DFT results

* Ge5Sn in P-3m1: PBEsol (remark: metallic, and in good metals electrons carry most of the heat; the lattice part leaves out scattering by electrons, so may be too high) lowest optical phonon frequency at Γ (imaginary shown as negative) 32.61 1/cm, mean phonon thermal conductivity κph at a temperature of 300 K 18.72 W/mK, κL perpendicular to c at 300 K 21.70 W/mK, κl,avg (300 K, no isotope scattering) 20.30 W/mK
* Mo2Se6W in Cm, under 0.5 GPa: PET-OMat-S+D3(BJ) (machine-learned potential) lowest optical phonon frequency at Γ (imaginary shown as negative) 118.7 1/cm